MACE-MPA-0 (machine-learned potential) gives PbCdTe2 in P-4m2 a unit cell volume (Z = 2) of 342.4 Å³ and a volume per atom of 42.80 Å³.
MACE-MPA-0 (a learned potential that was trained on PBE), at its own relaxed structure and not DFT's predicts that B-type O3Sm2 has a unit cell volume (30 atoms) of 456.6 Å³ and a volume per atom of 15.22 Å³.
GGA-PBEsol gives CsNaO in P213 a cell volume of 254.5 Å³, a number of atoms in the cell of 12 and a volume per atom of 21.21 Å³.
GGA-PBEsol predicts that CGe4Si7 in P3m1 has a conventional cell volume of 232.6 Å³ and a number of atoms in the cell of 12.
HSEsol predicts that cubic O3Re in Pm-3m has a conventional cell volume of 51.11 Å³ and a number of atoms in the cell of 4.
HSE06+D3 predicts that O8Se3Te in Pm has a cell volume (12 atoms) of 180.0 Å³ and a volume per atom of 15.00 Å³.
HSE gives Al3InLa4Zn4 in Pm a cell volume (12 atoms) of 287.8 Å³.
SOGGA predicts that GaIn4P3Sb2 in R3m has a unit cell volume (hexagonal axes, 30 atoms) of 825.0 Å³.
r²SCAN gives Al2CoCu6Rh3 in Cm a cell volume V (Z = 2) of 299.4 Å³ and a volume per atom of 12.47 Å³.
r²SCAN gives C2GaNb3 in P6_3/mmc a volume of the unit cell of 160.1 Å³, a number of atoms in the cell of 12 and a volume per atom of 13.34 Å³.
MACE-MPA-0 (machine-learned potential) gives SrCaO2 in P4/mmm a unit cell volume of 63.73 Å³, a number of formula units Z of 1 and a volume per atom of 15.93 Å³.
MACE-MPA-0 (machine-learned potential) predicts that Fe5Ge3 in Im-3m has a unit cell volume (16 atoms) of 193.0 Å³.
r²SCAN predicts that Ca2GaPd2Zn in Ibam has a unit cell volume of 507.1 Å³, a number of atoms in the cell of 24 and a volume per atom of 21.13 Å³.
HSE predicts that Sc3Zn in I4/mmm (remark: doubtful: it relaxed to a cell whose proportions differ from the given one's by over 8%) has a unit cell volume of 176.4 Å³ and a number of formula units Z of 2.
GGA-PBE predicts that AlGaSb2 in P3m1 has a volume of the unit cell of 121.1 Å³ and a number of formula units Z of 1.
r2SCANh gives BaO5Y2Zn in Pnma a conventional cell volume of 495.0 Å³ and a number of atoms in the cell of 36.
rSCAN predicts that SnTe2 in Pa-3 has a conventional cell volume of 440.2 Å³, a number of formula units Z of 4 and a volume per atom of 36.69 Å³.
r²SCAN gives L12 InPt3 in Pm-3m a unit-cell volume of 64.73 Å³ and a number of atoms in the cell of 4.
MACE-MPA-0 (machine-learned potential) gives CHf4NS2 in P-31m a unit cell volume (24 atoms) of 352.9 Å³ and a volume per atom of 14.71 Å³.
r²SCAN gives Cu3O4 in Ibam a conventional cell volume (Z = 4) of 299.6 Å³ and a volume per atom of 10.70 Å³.
PET-OMat-S (machine-learned potential) gives Ge3C in P63mc a volume of the conventional unit cell (Z = 2) of 140.8 Å³.
r²SCAN predicts that AgAlSe2SiTe2 in C2 has a unit cell volume of 392.2 Å³ and a number of formula units Z of 2.
r2SCAN+U predicts that FOV in P2_1/c has a volume of the conventional unit cell (12 atoms) of 121.8 Å³.
r²SCAN predicts that BaIn2IrPb2 in Pmma has a cell volume V of 332.6 Å³ and a number of formula units Z of 2.